Calculated properties

* Cu₃Sr₂O₄Cl₂ (space group I4/mmm), T/K = 300: DFT (r2SCAN) median speed (heat carriers along the best direction) 2.3 km/s, median lifetime (heat carriers along the best direction) 5.4 ps
* Sn₃Pd₂Ca₃ (space group C2/m): DFT (r2SCAN) interband ε2 (3 eV) 7.6, interband ε2 (5 eV) 6.3
* La3TaO7 (space group P-1): DFT (r2SCAN) calculated least direct gap 4.12 eV, calculated band gap with spin-orbit coupling 4.07 eV [experiment: La3TaO7 (orthorhombic weberite, Cmcm): band gap 4.6 eV]
* SnGaZn₂Pd₄ (space group P4/mmm): DFT (r2SCAN) volume 15 Å³/atom
* PuNi₂Rb₂S₄ (space group C2/m): DFT (r2SCAN) formation energy -1.3 eV/atom
* CrMoTa₆ (space group I4/mmm): DFT (r2SCAN) shear modulus 72.1 GPa, Young's modulus 193 GPa, Poisson ratio 0.34, density 15.1 g/cm³, hydrostatic bulk modulus 195 GPa, universal anisotropy index 0.01
* ZnCuPt₃ (space group C2/c): DFT (r2SCAN) interband ε2 (3 eV) 12, interband ε2 (5 eV) 5.7
* GaPtCa₂O₆ (space group P2₁/c), T/K = 300: DFT (r2SCAN) (remark: metallic, and in good metals electrons carry most of the heat; the lattice part leaves out scattering by electrons, so may be too high) lattice thermal conductivity (a) 6.1 W/(m K), lattice thermal conductivity (b) 6.2 W/(m K), lattice thermal conductivity (c) 6.7 W/(m K)
* Fr3Al2H9 (space group P63/mmc): hybrid DFT (HSE06) calculated least direct gap 4.12 eV, calculated band gap with spin-orbit coupling 4.05 eV, calculated least direct gap with spin-orbit coupling 4.07 eV
* PdS (palladium sulfide) (space group P6₃/mmc): MACE-MPA-0 (machine-learned potential) lowest optical phonon at the zone centre (negative if imaginary) 60.38 cm⁻¹
* LiFeAsO₇C (space group P1): r²SCAN+U energy above hull 106 meV/atom, density 3.10 g/cm³
* AgNaI₆ (space group P-1), ε_biax = +0.75% in the (001) plane: MS-PBEl (remark: doubtful) hole mass (harmonic mean over directions) 1.056 m_e